Simulation summary

Calculations on gadolinium tungstate [Pbcn] with r²SCAN and HSE06 yield an electronic permittivity of 2.59, an ionic permittivity of 3.73, a refractive index of 1.61, a birefringence of 0.019, a reflectance below the gap of 0.054 and an electronic polarisability of 30.7 Å³ per formula unit.
With r²SCAN and r²SCAN+rVV10, we obtain for MgHgSe<sub>2</sub> [Pna2<sub>1</sub>] an electronic permittivity of 6.34, an ionic permittivity of 5.63, a refractive index of 2.52, a birefringence of 0.031, a reflectance below the gap of 0.186 and an electronic polarisability of 16.8 Å³ per formula unit.
With r²SCAN+U and HSE06, we obtain for Ba<sub>2</sub>YMoO<sub>6</sub> [C2/m] an electronic permittivity of 4.56, an ionic permittivity of 30.7, a refractive index of 2.13, a birefringence of 0.019, a reflectance below the gap of 0.131 and an electronic polarisability of 19.3 Å³ per formula unit.
Calculations on brownmillerite Sr2In2O5 [Ima2] with r²SCANh yield an electronic permittivity of 3.65, a lowest optical vibration at Γ of 79 cm⁻¹ and a highest vibration at Γ, with the longitudinal shift of 703 cm⁻¹.